Simulation summary

Sc6AsN5 (space group #157); SOGGA; conventional cell volume (12 atoms) 184.7 Å³; volume per atom 15.39 Å³
P4O2S2TeSe (space group Cm); rVV10; unit cell volume 404.8 Å³; number of atoms in the cell 20